{"formula": "Cs2 F5 K1 Mo1 O1", "sg": "No. 107", "xc": "DFT (r2SCAN)", "shear modulus [GPa]": 19, "Young's modulus [GPa]": 48}
{"formula": "L12 FeNi3", "sg": "Pm-3m", "xc": "DFT (r2SCAN)", "formation energy [eV per atom]": -0.13}
{"formula": "ZnSe(110) covered by RbHoS2(10-14)", "xc": "r²SCAN+rVV10 with HSE06 band edges", "remark": "4f levels left out", "valence offset (film less substrate) [eV]": -0.143, "conduction offset (film less substrate) [eV]": 0.670}
{"formula": "As1 O3 Sr1", "sg": "No. 1", "xc": "DFT (r2SCAN)", "largest longitudinal e [C/m²]": 0.42, "largest longitudinal d [pC/N]": 15.3, "largest shear d [pC/N]": 25.8, "size of hydrostatic d [pC/N]": 2.9, "largest longitudinal g [mV m/N]": 205, "largest thickness coupling k2 [%]": 3.7}
{"formula": "F5 Na1 O1 Rb2 Ti1", "sg": "No. 107", "xc": "r²SCAN shifted to the HSE06 gap", "refractive index at long wavelengths": 1.55, "electronic permittivity": 2.40, "refractive index at 589 nm": 1.56, "birefringence at long wavelengths": 0.124, "birefringence at 589 nm": 0.136, "Abbe number": 57}
{"formula": "Ga1 Sn1 Te1", "sg": "No. 166", "xc": "r²SCAN+rVV10", "bulk modulus [GPa]": 28}
{"formula": "B2 H8 Li1 Rb1", "sg": "No. 36", "case": "electrons in the conduction band", "xc": "HSE06 + SOC", "Seebeck coefficient at 600 K (doping 1e+18 per cm³) [μV/K]": -532, "Seebeck coefficient at 600 K (doping 1e+19 per cm³) [μV/K]": -336, "Seebeck coefficient at 600 K (doping 1e+20 per cm³) [μV/K]": -153}
{"formula": "HgMg3TeSe3", "sg": "R3m", "xc": "MS0", "formation energy [eV per atom]": -1.01}
{"formula": "Ba1 Cu2 Te2", "sg": "No. 62", "xc": "hybrid DFT (HSE06)", "calculated band gap [eV]": 1.28}
{"formula": "Al2 Be2 In2 S7 Se1", "sg": "No. 1", "case": "bands: hse06, direction: fastest, kelvin: 300, field: 100, length: 50", "xc": "ensemble Monte Carlo (on r²SCAN's valleys corrected by HSE06)", "electron mobility along the field by Monte Carlo [cm²/(V s)]": 230}
{"formula": "Bi1 Lu3 O14 Sn4", "sg": "No. 166", "xc": "DFT (r2SCAN)", "nearest neighbours (Sn–O) [Å]": 2.04, "nearest neighbours (Lu–O) [Å]": 2.22, "nearest neighbours (Bi–O) [Å]": 2.35}
{"formula": "chalcopyrite BeGeAs2", "case": "missing germanium atom (VGe)", "xc": "r²SCAN with HSE06 band edges", "remark": "further charges may be stable", "unpaired electrons (charge +1)": 1, "unpaired electrons (charge 0)": 0.00, "unpaired electrons (charge -3)": 1}
{"formula": "B2 Cr2 Ni1", "sg": "No. 71", "case": "temperature: 300 K", "xc": "DFT (r2SCAN)", "lattice thermal conductivity [W/(m K)]": 31, "isotopically pure lattice thermal conductivity [W/(m K)]": 33, "lattice thermal conductivity in 100 nm grains [W/(m K)]": 18, "lattice thermal diffusivity [mm²/s]": 9.0, "isochoric heat capacity [MJ/(m³ K)]": 3.42, "heat capacity weighted anharmonic linewidth percent of frequency": 0.60}
{"formula": "full-Heusler Sr2AuBi", "xc": "r²SCAN+rVV10", "energy above hull [meV/atom]": 39, "cohesive energy [eV/atom]": 3.53, "density [g/cm³]": 7.80, "formation energy with spin-orbit coupling [eV/atom]": -0.946}
{"formula": "Hf1 Ti7", "sg": "No. 229", "case": "double counting: fixed, bands: pbesol, kelvin: 600", "xc": "PBEsol+DMFT at 600 K with a fixed double counting, paramagnetic", "paramagnet's gap by DMFT [eV]": 0.0, "mass enhancement by DMFT": 1.29, "electronic heat capacity coefficient γ by DMFT, per formula unit [mJ/(mol K²)]": 57.9, "paramagnet's largest lasting local moment along one axis by DMFT [μB]": 0.42, "largest instantaneous local moment along one axis by DMFT [μB]": 1.72}
{"formula": "Cu4 K1 S3", "sg": "No. 123", "xc": "DFT (r2SCAN)", "resistivity times mean free path along worst axis [×10⁻¹⁶ Ω m²]": 105}
{"formula": "MnZn2P2", "sg": "P-4m2", "xc": "r²SCAN+rVV10", "net magnetic moment [μB per atom]": 0.00}
{"formula": "F1 Ga1 Te1", "sg": "No. 6", "case": "oxygen-for-fluorine substitution (OF), 1a site at (0.7, 0, 0.79)", "xc": "hybrid DFT (HSE06)", "transition level above valence band (+1/-1) [eV]": 1.83, "transition level below conduction band (+1/-1) [eV]": 1.05}
{"formula": "WFe5", "sg": "F-43m", "xc": "DFT (r2SCAN)", "states at the Fermi level [per eV per atom]": 0.94}
{"formula": "Cs2 F1 H5 Si1", "sg": "No. 107", "xc": "hybrid DFT (HSE06)", "calculated band gap [eV]": 4.00}
{"formula": "Y3P2Te", "sg": "P63/mmc", "xc": "r²SCAN+rVV10", "interband ε2 (0.5 eV)": 0.00, "interband ε2 (0.75 eV)": 0.59, "interband ε2 (1 eV)": 8.1, "interband ε2 (1.25 eV)": 21, "interband ε2 (1.5 eV)": 8.8, "interband ε2 (2 eV)": 4.9}
{"formula": "As1 Ga8 P7", "sg": "No. 216", "xc": "hybrid DFT (HSE06)", "calculated smallest direct gap [eV]": 2.120}
{"formula": "Fe2 S2 Y5", "sg": "No. 63", "xc": "DFT (r2SCAN)", "largest spin moment within a sphere [μB]": 2.38}
{"formula": "Au1 In2 Zr2", "sg": "No. 25", "xc": "DFT (r2SCAN)", "volume [Å³ per atom]": 22.4}